DFT results

| crystal | space group | system | method | remark | result |
|---|---|---|---|---|---|
| beta-Si3N4 | P63/m | C on Si's site next to O on N's site | DFT-r2SCAN | - | metastable charge-state transition level (4−/5−) referenced to the VBM 4.76 eV; metastable charge-state transition level (5−/6−) referenced to the VBM 4.50 eV |
| alpha-quartz SiO2 | P3221 | Zr on Si's site next to interstitial K | DFT-HSE06 | the host may rearrange around Zr_Si–K_i(-1); Zr_Si–K_i(-1) may not be converged | metastable charge-state transition level (0/−) referenced to the VBM 6.41 eV; metastable charge-state transition level (0/−) under the CBM 1.37 eV |
| wurtzite ZnO | P63mc | N on O's site next to Na on Zn's site | DFT-r2SCAN | - | metastable charge-state transition level (3+/2+) referenced to the VBM -0.59 eV; metastable charge-state transition level (2+/+) referenced to the VBM 0.37 eV; metastable charge-state transition level (+/0) referenced to the VBM -0.51 eV; metastable charge-state transition level (0/−) referenced to the VBM 0.25 eV |
| monoclinic ZrO₂ | - | Sr–Sr complex (Sr_Zr–Sr_Zr) | DFT-HSE06 | the host may rearrange around Sr_Zr–Sr_Zr(0) | metastable charge-state transition level (0/−) referenced to the VBM 1.79 eV; metastable charge-state transition level (0/−) under the CBM 3.41 eV |
| alpha-Al2O3 | R-3c | Ge on Al's site next to Zn on Al's site | PBE0 | some electrons of Ge_Al–Zn_Al(-4) may be the host's own; Ge_Al–Zn_Al(-4) may not be converged | metastable charge-state transition level (3−/4−) referenced to the VBM 8.44 eV |
| α-GaN | - | vacancy–B complex (v_N–B_Ga) | DFT-r2SCAN | - | metastable charge-state transition level (3+/2+) referenced to the VBM 0.24 eV; metastable charge-state transition level (2+/+) referenced to the VBM 0.07 eV |
| hexagonal La2O3 | P-3m1 | N on O's site next to Y on La's site | PBE0 | the host may rearrange around N_O–Y_La(+2) | metastable charge-state transition level (2+/+) referenced to the VBM 2.53 eV |
| rutile TiO₂ | #136 | vacancy–Nb complex (v_Ti–Nb_Ti) | DFT-HSE06 | sensitive to the host's soft mode | metastable charge-state transition level (−/2−) referenced to the VBM 1.31 eV; metastable charge-state transition level (−/2−) under the CBM 2.08 eV; metastable charge-state transition level (2−/3−) referenced to the VBM 0.26 eV; metastable charge-state transition level (2−/3−) under the CBM 3.13 eV |
| β-Ga2O3 | C2/m | vacancy of Ga next to interstitial H | DFT-r2SCAN | v_Ga–H_i can rearrange into a lower defect | metastable charge-state transition level (0/−) referenced to the VBM 0.36 eV |
| cuprite (Cu₂O) | - | H–H complex (Hᵢ–Hᵢ) | DFT-HSE06 | - | metastable charge-state transition level (0/−) referenced to the VBM 1.95 eV; metastable charge-state transition level (0/−) under the CBM 0.08 eV |
| h-BN | - | vacancy–C complex (v_N–C_B) | DFT-HSE06 | C_B–v_N can rearrange into a lower defect | metastable charge-state transition level (0/−) referenced to the VBM 4.29 eV; metastable charge-state transition level (0/−) under the CBM 1.27 eV; metastable charge-state transition level (−/2−) referenced to the VBM 3.54 eV; metastable charge-state transition level (−/2−) under the CBM 2.01 eV |
| zinc-blende InP | F-43m | C on P's site next to Mg on In's site | DFT-HSE06 | the host may rearrange around C_P–Mg_In(+2) | metastable charge-state transition level (2+/+) referenced to the VBM 0.16 eV; metastable charge-state transition level (2+/+) under the CBM 1.19 eV |
| sinoite (Si₂N₂O) | - | O–F complex (O_N–F_O) | DFT-HSE06 | - | metastable charge-state transition level (2+/+) referenced to the VBM 3.79 eV; metastable charge-state transition level (2+/+) under the CBM 2.82 eV; metastable charge-state transition level (+/0) referenced to the VBM 1.38 eV; metastable charge-state transition level (+/0) under the CBM 5.22 eV; metastable charge-state transition level (0/−) referenced to the VBM 5.82 eV; metastable charge-state transition level (0/−) under the CBM 0.78 eV |
| monoclinic HfO₂ | #14 | Si–Ba complex (Si_Hf–Ba_Hf) | DFT-HSE06 | the host may rearrange around Ba_Hf–Si_Hf(0) | metastable charge-state transition level (0/−) referenced to the VBM 1.96 eV; metastable charge-state transition level (0/−) under the CBM 3.72 eV |
| 2H-WSe₂ | #194 | H–H complex (Hᵢ–Hᵢ) | DFT-HSE06 | - | metastable charge-state transition level (2+/+) referenced to the VBM 0.85 eV; metastable charge-state transition level (2+/+) under the CBM 0.60 eV |
| zinc-blende GaAs | #216 | vacancy–Zn complex (v_As–Zn_Ga) | DFT-HSE06 | - | metastable charge-state transition level (2+/+) referenced to the VBM 0.51 eV; metastable charge-state transition level (2+/+) under the CBM 0.84 eV; metastable charge-state transition level (+/0) referenced to the VBM 0.10 eV; metastable charge-state transition level (+/0) under the CBM 1.25 eV; metastable charge-state transition level (0/−) referenced to the VBM 1.13 eV; metastable charge-state transition level (0/−) under the CBM 0.21 eV |
| cubic Sc₂O₃ | - | vacancy–Si complex (v_Sc–Si_Sc) | DFT-HSE06 | the host may rearrange around Si_Sc–v_Sc(+1) | metastable charge-state transition level (+/0) referenced to the VBM 1.88 eV; metastable charge-state transition level (+/0) under the CBM 3.81 eV |
| zircon (ZrSiO₄) | - | vacancy–vacancy complex (v_Si–v_O) | DFT-r2SCAN | v_O–v_Si can rearrange into a lower defect | metastable charge-state transition level (0/−) referenced to the VBM 1.52 eV; metastable charge-state transition level (−/2−) referenced to the VBM 1.45 eV |
| wurtzite AlN | - | vacancy–B complex (v_Al–B_Al) | DFT-HSE06 | B_Al–v_Al(+3) can rearrange into a lower defect; the host may rearrange around B_Al–v_Al(+3); B_Al–v_Al can rearrange into a lower defect | metastable charge-state transition level (3+/2+) referenced to the VBM 0.33 eV; metastable charge-state transition level (3+/2+) under the CBM 5.27 eV |
| monoclinic InGaZnO₄ | #10 | vacancy–Li complex (v_Ga–Li_Zn), alloy with ordered site occupancy | DFT-HSE06 | the host may rearrange around Li_Zn–v_Ga(-1); Li_Zn–v_Ga can rearrange into a lower defect | metastable charge-state transition level (−/2−) referenced to the VBM 2.27 eV; metastable charge-state transition level (−/2−) under the CBM 0.71 eV |
| zircon-type HfSiO₄ | - | vacancy–vacancy complex (v_Si–v_O) | DFT-HSE06 | v_O–v_Si can rearrange into a lower defect | metastable charge-state transition level (0/−) referenced to the VBM 2.49 eV; metastable charge-state transition level (0/−) under the CBM 4.75 eV; metastable charge-state transition level (−/2−) referenced to the VBM 2.48 eV; metastable charge-state transition level (−/2−) under the CBM 4.76 eV |
| sphalerite ZnSe | - | vacancy–Cl complex (v_Se–Cl_Se) | DFT-HSE06 | the host may rearrange around Cl_Se–v_Se(0); the host may rearrange around Cl_Se–v_Se(-1) | metastable charge-state transition level (0/−) referenced to the VBM 1.99 eV; metastable charge-state transition level (0/−) under the CBM 0.42 eV |
| zinc-blende CdTe | - | P–P complex (P_Te–P_Te) | DFT-HSE06 | the host may rearrange around P_Te–P_Te(0); a lower state of P_Te–P_Te(+1) may be missing | metastable charge-state transition level (+/0) referenced to the VBM 0.68 eV; metastable charge-state transition level (+/0) under the CBM 0.83 eV |